SrAgGe₂O₆ [C2/c, no. 15] was studied in r2SCAN meta-GGA, where its 44 component of the elastic stiffness tensor in Voigt notation equals 31.0 GPa, its 55 component of the elastic stiffness tensor in Voigt notation equals 33.5 GPa, its 66 component of the elastic stiffness tensor in Voigt notation equals 21.9 GPa, its 15 component of the elastic stiffness tensor in Voigt notation equals 14.8 GPa, its 25 component of the elastic stiffness tensor in Voigt notation equals -4.2 GPa and its 35 component of the elastic stiffness tensor in Voigt notation equals 9.6 GPa.
Within r2SCAN+rVV10, 2H-vanadium(IV) selenide is found to have an atomic volume of 20.5 A^3/atom.